Simulation summary

film of tetragonal MgF2(101) on trigonal SrSb2O6(11-20) by r2SCAN+rVV10 → ideal work of separation (W_sep) 0.986 J/m², shortest distance across the interface 2.04 Å, interface dipole (ID) 0.852 eV